Computed values

With r2SCAN with HSE06 band edges, we obtain for a C_N center in β-strontium imide a (2+/3+) level relative to the valence band maximum of 0.85 eV, a (2+/3+) level's depth below the conduction band minimum of 2.32 eV, a (1-/0) level relative to the valence band maximum of 1.72 eV and a (1-/0) level's depth below the conduction band minimum of 1.45 eV.
Calculations on a V_S center in Cd2ZnSe2S (Cmc21, No. 36) with HSE (remark: further charges may be stable) yield a (0/2+) level relative to the valence band maximum of 1.03 eV and a (0/2+) level's depth below the conduction band minimum of 1.00 eV.
Calculations on a V_O center in Ga7AlO12 (P-1, No. 2) (Wyck. 2i, x/a = 0.45, y/b = 0.22, z/c = 0.44) with r2SCAN with HSE06 band edges (remark: further charges may be stable) yield a (0/2+) level relative to the valence band maximum of 2.85 eV and a (0/2+) level's depth below the conduction band minimum of 1.53 eV.
Calculations on a C_O center in Au3ScO6 (P-1, No. 2) (Wyck. 2i, x/a = 0.18, y/b = 0.14, z/c = 0.65) with r2SCAN with HSE06 band edges (remark: further charges may be stable) yield a (1-/0) level relative to the valence band maximum of 1.57 eV, a (1-/0) level's depth below the conduction band minimum of 0.96 eV, a (2-/1-) level relative to the valence band maximum of 2.04 eV and a (2-/1-) level's depth below the conduction band minimum of 0.49 eV.
Calculations on In on Sn's site in SnNb2O6 (C2/c) with r2SCAN with HSE06 band edges yield a (0/1+) level relative to the valence band maximum of 0.99 eV, a (0/1+) level's depth below the conduction band minimum of 1.51 eV, a (1-/0) level relative to the valence band maximum of 1.34 eV and a (1-/0) level's depth below the conduction band minimum of 1.16 eV.
Calculations on O vacancy in SrBiO3 (C2/c) (site 8f at 0.18 0.03 0.37) with r2SCAN with HSE06 band edges (remark: further charges may be stable) yield a (2-/0) level relative to the valence band maximum of 1.17 eV and a (2-/0) level's depth below the conduction band minimum of 0.22 eV.
Calculations on an In_Sn center in HfSnSi2O7 (C2, No. 5) with HSE yield a (1-/1+) level relative to the valence band maximum of 2.28 eV and a (1-/1+) level's depth below the conduction band minimum of 1.88 eV.
Calculations on a S_O center in TeSeO4 (Cc, No. 9) (4a site at (0.5, 0.25, 0.82)) with HSE (remark: further charges may be stable) yield a (2+/4+) level relative to the valence band maximum of 0.75 eV, a (2+/4+) level's depth below the conduction band minimum of 3.44 eV, a (0/2+) level relative to the valence band maximum of 1.27 eV, a (0/2+) level's depth below the conduction band minimum of 2.92 eV, a (2-/0) level relative to the valence band maximum of 2.92 eV and a (2-/0) level's depth below the conduction band minimum of 1.27 eV.
Calculations on a V_Bi center in NdBi2O4Br (P4/mmm, No. 123) with r2SCAN with HSE06 band edges (remark: 4f levels left out) yield a (0/1+) level relative to the valence band maximum of 0.94 eV and a (0/1+) level's depth below the conduction band minimum of 1.20 eV.
Calculations on a Si_i center in thortveitite-type indium disilicate with r2SCAN with HSE06 band edges (remark: further charges may be stable) yield a (2+/4+) level relative to the valence band maximum of 2.70 eV, a (2+/4+) level's depth below the conduction band minimum of 2.02 eV, a (0/2+) level relative to the valence band maximum of 3.90 eV and a (0/2+) level's depth below the conduction band minimum of 0.82 eV.
With r2SCAN with HSE06 band edges, we obtain for an Al_i center in chalcopyrite copper aluminum disulfide (I-42d, No. 122) a (0/1+) level relative to the valence band maximum of 2.35 eV and a (0/1+) level's depth below the conduction band minimum of 0.80 eV.
Calculations on a Te_I center in rubidium triiodide (Pnma, No. 62) (crystallographic site 4c, frac. coords. [0.13, 0.25, 0.54]) with HSE yield a (1-/1+) level relative to the valence band maximum of 1.15 eV and a (1-/1+) level's depth below the conduction band minimum of 1.43 eV.